Calculated properties

With r²SCAN, we obtain for LaMg11Pd in C2/m a formation energy of -0.18 eV/atom.